C13H9Cu2IN4 (P21/m)
functional: r2SCAN+rVV10
hole mass (along b): 3.6 m_e
hole mass (at 3° from c): 7.3 m_e
hole mass (at 3° from the normal to the bc plane): 19 m_e